LaAuOS (Cmme) by DFT-PBEsol -> volume of the conventional unit cell (16 atoms) 301.0 Å³
Sn5SSe2Te2 (R3m) by vdW-DF2 -> volume of the conventional unit cell (hexagonal axes) 1023 Å³, number of formula units Z 3
C1 O5 Y2 (Cmcm) by DFT-r2SCAN -> volume of the conventional unit cell 387.8 Å³, number of formula units Z 4, volume per atom 12.12 Å³
BaPb3Al2Bi2O12 (I4mm) by DFT-PBEsol -> volume of the conventional unit cell (Z = 2) 530.1 Å³
Hf3Zr3GaBi2 (P-62m) by PET-OMAD-S (machine-learned potential) -> volume of the conventional unit cell (Z = 1) 195.8 Å³, volume per atom 21.76 Å³
Ru by DFT-r2SCAN -> volume of the conventional unit cell 27.09 Å³, number of atoms in the cell 2
Fe2 In1 Th2 (Cmmm) by DFT-r2SCAN -> volume of the conventional unit cell 232.3 Å³, number of formula units Z 2
Ge5 Si7 (P3m1) by GFN1-xTB (tight binding) -> volume of the conventional unit cell 275.7 Å³, number of formula units Z 1, volume per atom 22.97 Å³
Au1 Cu7 (P-6m2) by EAM (force field) -> volume of the conventional unit cell 99.17 Å³, number of atoms in the cell 8
Mg2 O4 Zr1 (Imma) by rigid-ion Morse (force field) -> volume of the conventional unit cell (Z = 4) 336.5 Å³
Mg3 Sn1 (I4/mmm) by DFT-r2SCAN -> volume of the conventional unit cell (8 atoms) 179.1 Å³
S1 Se2 Te1 Zn4 (C222) by DFT-r2SCAN -> volume of the conventional unit cell 1115 Å³, number of atoms in the cell 48